Computed values

crystal  space group  functional  result
PuSrNa2O4  P2/m  r2SCAN  conduction-band effective mass at 3° from the c axis 2.3 m_0; electron effective mass along b 4.4 m_0; electron effective mass at 3° from the normal to the bc plane 13 m_0
Cs2RbNdF6  P21/c  r2SCAN  electron mass 7° off the ab-plane normal 0.49 m_0; electron effective mass along b 0.50 m_0; effective mass of electrons at an angle of 7° to the crystallographic a axis 0.51 m_0
Rb2S2O3·H2O  C2/m  r2SCAN  electron mass 4° off the ab-plane normal 0.57 m_0; electron effective mass along b 0.95 m_0; effective mass of electrons at an angle of 4° to the crystallographic a axis 0.99 m_0
PaIn2I4Cl2  C2/m  r²SCAN+rVV10  electron effective mass along b 2.8 m_0; effective mass of electrons at an angle of 9° to [10−1] 6.4 m_0; effective mass of electrons at an angle of 29° to [101] 14 m_0